Crystal & Symmetry & Functional & Result \\
\hline
Tl2PmYSe4 & P2/m & r2SCAN+rVV10 & a-axis electron effective mass 0.52 m0; electron effective mass along b 0.67 m0; effective mass of electrons along the ab-plane normal 6.4 m0 \\
RbLiZrTe3 & P21/m & r2SCAN+rVV10 & electron effective mass along b 0.30 m0; a-axis electron effective mass 2.2 m0 \\
PbSe2 & Pnnm & r2SCAN+rVV10 & electron effective mass along c 0.48 m0; electron effective mass along b 0.70 m0; a-axis electron effective mass 0.76 m0 \\
C7H5N & C2/c & r2SCAN+rVV10 & electron effective mass along b 2.3 m0; me* (21° from c*) 2.4 m0; effective mass mn* for electrons 4° away from [10−1] 5.0 m0 \\
K2Zr(PO4)2 & P-3 & DFT-r2SCAN & conduction-band effective mass parallel to the ab plane 4.8 m0 \\
CuAsS2 & Pnma & r2SCAN+rVV10 & electron effective mass along b 0.16 m0; a-axis electron effective mass 2.7 m0; electron effective mass along c 5.1 m0 \\
NaZnAsS3 & P21/m & r2SCAN+rVV10 & electron effective mass along b 0.17 m0; electron effective mass at 3° from the c axis 1.2 m0; electron effective mass m* along a direction tilted 3° from the reciprocal axis a* 6.0 m0 \\
BaLa4Co5O15 & P-1 & r2SCAN+U & conduction-band effective mass at 18° from the a axis 1.4 m0; me* (17° from c*) 3.4 m0; effective mass mn* for electrons 13° away from [1−10] 5.7 m0 \\